Simulation summary

[r²SCAN+rVV10] HgNi₂Se₃ (No. 164): Wad on Zn(0001) (r²SCAN+rVV10) = 0.97 J/m2, r2SCAN+rVV10 interfacial energy with Zn(0001) = 0.11 J/m2, wetting ratio Wad/2γ with Zn(0001) (r²SCAN+rVV10) = 0.819
[DFT-r2SCAN] Ni₃Pt (No. 47): elastic constant C44 = 131 GPa, elastic constant C55 = 72.6 GPa, elastic constant C66 = 137 GPa
[r²SCAN+rVV10] ZnInGaTe4 (I-4): elastic constant C16 = 0.4 GPa
[DFT-r2SCAN] CdAl₂Se₂S₂ (No. 5): average electron effective mass = 0.26 mₑ
[PET-OMAD-S (machine-learned potential)] Hg₄MgSeTe₄ (No. 160): minimum optical phonon frequency ω_min at the Γ point (imaginary modes negative) = 12.49 1/cm
[DFT-r2SCAN] BaCaAg₂Au₂ (No. 164): unsigned quadrupole coupling constant (QCC) of Ca = 1.33 MHz, position of the highest-frequency peak in the calcium NQR spectrum = 0.285 MHz, electric field gradient (EFG) Vzz at silver nuclei = 8.14 ×10²¹ V/m², (Vxx − Vyy)/Vzz at the Ag site = 0.00
[DFT-r2SCAN] Co₃Pd (No. 187): μ0M = 1.43 T, spin polarization at the Fermi level = -69 %
[r²SCAN+D4] titanium ditelluride (No. 160): volumetric mass density = 5.94 g/cm³, total density of states (TDOS) at EF = 0.302 per eV per atom; vs experiment: TiTe2 (P-3m1): density 6.28 g/cm³
[DFT-r2SCAN] Mg12InGa6 (R-3): orbital-resolved DOS at EF for In 5s (eV⁻¹ per In atom) = 0.066, orbital-resolved DOS at EF for In 5p (eV⁻¹ per In atom) = 0.44, orbital-resolved DOS at EF for Ga 4s (eV⁻¹ per Ga atom) = 0.11, orbital-resolved DOS at EF for Ga 4p (eV⁻¹ per Ga atom) = 0.48
[DFT-r2SCAN] Sr₃Ca₁₂Zn (No. 123): real part of the dielectric function at 633 nm = -9.3, absorptive part ε2 of the complex permittivity for 633 nm light = 4.7
[r²SCAN+rVV10] FrHS₃ (No. 4): electric field gradient (EFG) Vzz at francium nuclei = -9.04 ×10²¹ V/m², (Vxx − Vyy)/Vzz at the Fr site = 0.83, electric field gradient (EFG) Vzz at hydrogen nuclei = 1.25 ×10²¹ V/m², (Vxx − Vyy)/Vzz at the H site = 0.13, unsigned quadrupole coupling constant (QCC) of H = 0.086 MHz, position of the highest-frequency peak in the hydrogen NQR spectrum = 0.068 MHz
[DFT-r2SCAN] delta-AuSn (No. 194), under uniaxial strain of +1% in the [112̄0] direction (remark: doubtful: the k-mesh, or the interpolation on it, may be too coarse): minimum optical phonon frequency ω_min at the Γ point (imaginary modes negative) = 48.34 1/cm, λep = 0.544, electron mean free path (EMFP) at 300 K = 9.709 nm